Crystal & Symmetry & System & Functional & Remark & Result \\
\hline
Ca$_{6}$S$_{5}$Se & C2/m & - & DFT-r2SCAN & - & density 2.813 g/cm³; mean distance to the nearest neighbour 2.839 Å; lattice constant a 7.027 Å; lattice constant b 12.17 Å; lattice constant c 7.025 Å; β of the conventional cell 109.5 ° \\
BaCaMgSe$_{3}$ & Cmcm & - & r2SCAN+rVV10 & elastically unstable & density 4.32 g/cm³ \\
HoNb3O6 & Cm & no spin & DFT-r2SCAN & - & density 7.02 g/cm³ \\
Fe$_{3}$Ni$_{8}$ & C2/m & - & DFT-r2SCAN & - & density 8.85 g/cm³; energy above competing phases 33 meV/atom; cohesive energy 4.75 eV/atom; states at Fermi level 0.81 per eV per atom \\
GdBi23TeSe29S6 & Cm & - & r2SCAN+rVV10 & - & density 7.00 g/cm³; energy above competing phases 99 meV/atom; cohesive energy 3.12 eV/atom \\
Sn5Ge2C3 & R3m & - & DFT-r2SCAN & - & density 6.014 g/cm³; mean distance to the nearest neighbour 2.180 Å; lattice constant a 3.573 Å; lattice constant c 58.06 Å; mean distance from the C site to its 4 nearest neighbours 2.097 Å \\
amorphous Si69B31 oxynitride with 34% N & - & - & r2SCAN+rVV10 & a learned potential made the glass & density 2.282 g/cm³; Young's modulus 87.719 GPa; mean coordination of the cations 3.638; mean bond length 1.605 Å; formation energy -2.120 eV/atom \\
CoPdSi$_{2}$ & P2$_{1}$ & - & DFT-r2SCAN & - & density 7.511 g/cm³; mean distance to the nearest neighbour 2.380 Å; lattice constant a 4.599 Å; lattice constant b 4.619 Å; lattice constant c 4.614 Å; β of the conventional cell 91.97 ° \\
Ag$_{2}$GeHgSTe$_{3}$ & Cm & - & r2SCAN+rVV10 & - & density 6.48 g/cm³; energy above competing phases 37 meV/atom; cohesive energy 2.84 eV/atom \\
RuGaAl & Fdd2 & - & DFT-r2SCAN & - & density 7.93 g/cm³; energy above competing phases -15 meV/atom; cohesive energy 4.86 eV/atom \\
Al$_{2}$MgY$_{3}$ & P4/mmm & - & DFT-r2SCAN & - & density 3.868 g/cm³; mean distance to the nearest neighbour 3.149 Å; lattice constant a 3.651 Å; lattice constant c 11.11 Å; mean distance from the Al site to its 8 nearest neighbours 3.140 Å \\
Er$_{2}$RhSi$_{2}$ & C2/m & - & DFT-r2SCAN & - & density 8.63 g/cm³; energy above competing phases 2 meV/atom; states at Fermi level 0.52 per eV per atom \\
Cl$_{6}$CuNiRb$_{2}$ & I4/mmm & - & r2SCAN+U & - & density 3.52 g/cm³ \\
AlBiHf$_{2}$O$_{16}$Ti$_{4}$ & P2/c & - & r2SCAN+rVV10 & - & density 6.84 g/cm³; energy above competing phases 34 meV/atom; cohesive energy 6.66 eV/atom \\
Pb$_{3}$Te$_{4}$ & R-3m & - & r2SCAN+rVV10 & - & density 7.88 g/cm³; energy above competing phases 133 meV/atom; cohesive energy 3.02 eV/atom; states at Fermi level 0.60 per eV per atom \\
melt-quenched amorphous Zr$_{0.43}$Si$_{0.29}$Y$_{0.28}$O$_{1.86}$ & - & - & r2SCAN+rVV10 & a learned potential made the glass & density 4.53 g/cm³ \\
C$_{3}$Ge$_{10}$Pb & Imm2 & - & DFT-r2SCAN & - & density 5.846 g/cm³; mean distance to the nearest neighbour 2.253 Å; lattice constant a 3.411 Å; lattice constant b 3.623 Å; lattice constant c 44.57 Å; mean distance from the Pb site to its 4 nearest neighbours 3.135 Å \\
Ag$_{5}$Au$_{3}$ & Amm2 & - & DFT-r2SCAN & - & density 13.49 g/cm³; mean distance to the nearest neighbour 2.888 Å; lattice constant a 2.928 Å; lattice constant b 5.830 Å; lattice constant c 16.30 Å; mean distance from the Au site to its first shell of neighbours 2.911 Å \\
a-Co$_{75}$Fe$_{12}$P$_{13}$ & - & - & DFT-r2SCAN & a learned potential made the glass & density 8.230 g/cm³; mean coordination 12.29; mean bond length 2.500 Å; formation energy -0.039 eV/atom \\
DyFe6Ga6 & Immm & - & DFT-r2SCAN & - & density 8.26 g/cm³; energy above competing phases -11 meV/atom; states at Fermi level 0.40 per eV per atom \\
melt-quenched amorphous Hf$_{0.42}$Y$_{0.38}$Zr$_{0.2}$O$_{1.81}$ & - & - & r2SCAN+rVV10 & a learned potential made the glass & density 7.133 g/cm³; Young's modulus 146.120 GPa; mean coordination of the cations 6.526; mean bond length 2.197 Å; formation energy -3.780 eV/atom \\
RuO(NO3)2 & P21/c & - & r2SCAN+rVV10 & - & density 3.27 g/cm³; energy above competing phases -7 meV/atom; cohesive energy 4.15 eV/atom \\
ZnIn2P2Te & Pmn21 & - & r2SCAN+rVV10 & - & density 5.10 g/cm³; energy above competing phases 3 meV/atom; cohesive energy 3.17 eV/atom \\
Ca$_{6}$KO$_{8}$ & P2$_{1}$/m & - & DFT-r2SCAN & - & density 3.14 g/cm³; energy above competing phases 46 meV/atom; cohesive energy 5.12 eV/atom \\